formula; space group; theory; result
orthorhombic NbCr3C4; Fmm2, No. 42; PET-OMat-S (machine-learned potential); "unit cell volume 292.1 Å³; number of formula units Z 4"
orthorhombic Mg2CdAu3Zn2; Immm, No. 71; vdW-DF3-opt1; "volume of the conventional unit cell 272.8 Å³; number of atoms in the cell 16; volume per atom 17.05 Å³"
triclinic Fe11Ga13O32; P-1, No. 2; r²SCAN+U; "volume of the conventional unit cell 588.0 Å³; number of atoms in the cell 56"
tetragonal Pt2CuGa; I4/mmm, No. 139; DFT-r2SCAN; "volume of the unit cell 111.4 Å³; number of atoms in the cell 8"
KAuSe; Cmcm; DFT-HSE06; "unit-cell volume 379.1 Å³; number of formula units Z 4"
NbFe3; Pm-3m; MACE-MPA-0 (machine-learned potential); "volume of the conventional unit cell 50.37 Å³; number of atoms in the cell 4"
1T-SiTe2; -; DFT-r2SCAN; cell volume (Z = 1) 88.20 Å³
orthorhombic YReMn; Imma, No. 74; DFT-r2SCAN; "unit cell volume (Z = 4) 219.5 Å³; volume per atom 18.29 Å³"